According to DFT-r2SCAN, Sr2AgIn5 (space group Cmcm) has an electrons per atom (filled shells, Ag 4d) of 9.8, a band centre from the Fermi level (filled shells, Ag 4d) of -5.02 eV, an electrons per atom (filled shells, In 5s) of 1.2, a band centre from the Fermi level (filled shells, In 5s) of -5.56 eV, an electrons per atom (filled shells, In 5p) of 2.3 and a band centre from the Fermi level (filled shells, In 5p) of -2.72 eV.
At the DFT-r2SCAN level, As3 Mg1 Rh6 Si1 (space group P-6m2, No. 187) shows an electrons per atom (filled shells, Rh 4d) of 8.3, a band centre from the Fermi level (filled shells, Rh 4d) of -2.99 eV, an electrons per atom (filled shells, Si 3p) of 2.7, a band centre from the Fermi level (filled shells, Si 3p) of -4.80 eV, an electrons per atom (filled shells, As 4s) of 1.6 and a band centre from the Fermi level (filled shells, As 4s) of -12.38 eV.
At the r2SCAN+rVV10 level, B1 Cs1 Se3 (space group P21/c, No. 14) shows an electrons per atom (filled shells, Cs 5p) of 6.0, a band centre from the valence band top (filled shells, Cs 5p) of -8.37 eV, an electrons per atom (filled shells, B 2p) of 2.3, an electrons per atom (filled shells, Se 4p) of 4.3 and a band centre from the valence band top (filled shells, Se 4p) of -2.80 eV.
According to r2SCAN+U, Cl8 Na1 Pu2 Tl1 (space group P2/m, No. 10) has an electrons per atom (filled shells, Cl 3p) of 5.4 and a band centre from the valence band top (filled shells, Cl 3p) of -2.52 eV.
At the DFT-r2SCAN level, BaPb2BrF5 (space group P4/nmm) shows an electrons per atom (filled shells, Br 4p) of 5.5, a band centre from the valence band top (filled shells, Br 4p) of -0.70 eV, an electrons per atom (filled shells, F 2p) of 5.7 and a band centre from the valence band top (filled shells, F 2p) of -3.08 eV.
According to r2SCAN+rVV10, Cl1 F5 Sn1 Tl2 (space group I4mm, No. 107) has an electrons per atom (filled shells, Tl 6s) of 1.9, a band centre from the valence band top (filled shells, Tl 6s) of -2.14 eV, an electrons per atom (filled shells, Tl 6p) of 0.4, a band centre from the valence band top (filled shells, Tl 6p) of -2.83 eV, an electrons per atom (filled shells, Sn 5s) of 0.6 and a band centre from the valence band top (filled shells, Sn 5s) of -6.54 eV.
At the r2SCAN+rVV10 level, Ag2 K2 Pu1 Se4 (space group C2/m, No. 12) shows an electrons per atom (filled shells, K 3p) of 6.0, a band centre from the valence band top (filled shells, K 3p) of -13.84 eV, an electrons per atom (filled shells, Ag 4d) of 9.8, a band centre from the valence band top (filled shells, Ag 4d) of -3.83 eV, an electrons per atom (filled shells, Pu 6d) of 2.4 and an electrons per atom (filled shells, Pu 5f) of 5.1.
At the r2SCAN+rVV10 level, ordered K1.5Li0.5NpS3 (space group C2/m, No. 12) shows an electrons per atom (filled shells, K 3p) of 6.0, a band centre from the valence band top (filled shells, K 3p) of -13.21 eV, an electrons per atom (filled shells, Np 6d) of 2.3, an electrons per atom (filled shells, Np 5f) of 3.9, a band centre from the valence band top (filled shells, Np 5f) of -0.69 eV and an electrons per atom (filled shells, S 3p) of 4.8.